Simulation summary

tetragonal Sc4Bi2N in I4/mmm, no. 139 | r2SCAN | unit-cell volume: 296.0 Å³ | number of atoms in the cell: 14
rhombohedral Ru5ZnSi4 in R-3m, no. 166 | r2SCAN | unit cell volume (hexagonal axes): 374.4 Å³ | number of atoms in the cell: 30
orthorhombic TiSb2 in Pnnm, no. 58 | r²SCAN+rVV10 | cell volume: 527.8 Å³ | number of formula units Z: 8
monoclinic Na2MnTiS4 in P2/m, no. 10 | r2SCAN | volume of the unit cell (Z = 1): 150.2 Å³
NaCu4Bi2 in R-3m | MACE-MPA-0 (machine-learned potential) (remark: doubtful: it relaxed to a cell whose proportions differ from the given one's by over 8%) | cell volume V (hexagonal axes): 452.4 Å³ | number of atoms in the cell: 21 | volume per atom: 21.54 Å³
tetragonal SrCdF4 in P4/mmm, no. 123 | PBEsol | volume of the conventional unit cell: 86.46 Å³ | number of formula units Z: 1 | volume per atom: 14.41 Å³
cubic Y3AlN4 in Pm-3m, no. 221 | HSE06 | cell volume: 106.7 Å³ | number of formula units Z: 1
tetragonal Ag15Be8AuGe8O32 in I-4, no. 82 | HSE06 | cell volume (128 atoms): 1519 Å³
tetragonal HfZrAg in P4/nmm, no. 129 | MACE-MPA-0 (machine-learned potential) | unit cell volume (6 atoms): 125.7 Å³ | volume per atom: 20.94 Å³
hexagonal ScB3 in P6/mmm, no. 191 | r2SCAN | unit cell volume (Z = 2): 87.28 Å³ | volume per atom: 10.91 Å³
monoclinic RbCdScSe3 in P21/m, no. 11 | r²SCAN+rVV10 | volume of the unit cell (Z = 2): 341.3 Å³
monoclinic RbCrCl3 in P21/c, no. 14 | r²SCAN+U+rVV10 | unit cell volume (20 atoms): 513.0 Å³
orthorhombic Rb2Mn3S4 in C222, no. 21 | PBE | unit-cell volume: 433.3 Å³ | number of formula units Z: 2
orthorhombic NaCuTiS3 in Pnma, no. 62 | r²SCAN+rVV10 | volume of the unit cell: 431.3 Å³ | number of formula units Z: 4
triclinic Y4Cu4W7O28(SO4) in P1, no. 1 | HSE06 | conventional cell volume: 596.6 Å³ | number of formula units Z: 1 | volume per atom: 12.43 Å³
Y3TiO6 in P-62m | PBEsol | cell volume V (10 atoms): 168.0 Å³ | volume per atom: 16.80 Å³